Calculated properties

| Formula | Symmetry | Functional | Lowest optical phonon at the zone centre (negative if imaginary) [cm⁻¹] |
|---|---|---|---|
| NaGaIn2I6 | No. 148 | PET-MAD-S 1.6 (machine-learned potential) | 31.69 |